stannite-type CuZn$_{2}$GaSe$_{4}$, at T = 600 K
functional: DFT-r2SCAN
50% quantile of the κ$_{L}$-weighted phonon frequency distribution for a 100 nm grain size: 48 cm^-1
90% quantile of the κ$_{L}$-weighted phonon frequency distribution for a 100 nm grain size: 102 cm^-1